wurtzite GaAs (P63mc) was studied in PBE+D3(BJ), where its volume of the conventional unit cell equals 91.64 Å³ and its number of atoms in the cell equals 4.
Within r2SCAN, Zr2Al4C5 (R-3m, No. 166) is found to have a unit cell volume (hexagonal axes) of 397.0 Å³ and a number of atoms in the cell of 33.
TaNb2W4Cr (R-3m, No. 166) was studied in PBEsol, where its unit cell volume (hexagonal axes, Z = 3) equals 379.0 Å³.
Within RPBE, GdRh2Si2 (I4/mmm) is found to have a cell volume (10 atoms) of 170.0 Å³.
zinc-blende SnGe was studied in LDA, where its unit cell volume equals 218.1 Å³ and its number of atoms in the cell equals 8.
Within r2SCAN+rVV10, HfNi6Sn (P-6m2) is found to have a unit cell volume of 99.31 Å³ and a number of atoms in the cell of 8.
Within r2SCAN+SOC, PdAu2Al6 (Immm, No. 71) is found to have a conventional cell volume (Z = 2) of 318.8 Å³.
Al4SbAs3 (P3m1, No. 156) was studied in PET-MAD-S 1.6 (machine-learned potential), where its unit cell volume equals 196.1 Å³ and its number of formula units Z equals 1.
Gd6N3Cl4F5 (P-4m2) was studied in r2SCAN, where its volume of the conventional unit cell equals 299.7 Å³ and its number of atoms in the cell equals 18.
CdHgS2 (P-4m2) was studied in PET-OMAD-S (machine-learned potential), where its unit-cell volume equals 100.1 Å³, its number of atoms in the cell equals 4 and its volume per atom equals 25.01 Å³.
Within r2SCAN, Ba3Pd2O7 (I4/mmm, No. 139) is found to have a unit-cell volume (Z = 2) of 351.4 Å³.
Rb2AgO(NO3) (Pca2_1, No. 29) was studied in r2SCAN, where its cell volume equals 598.7 Å³, its number of atoms in the cell equals 32 and its volume per atom equals 18.71 Å³.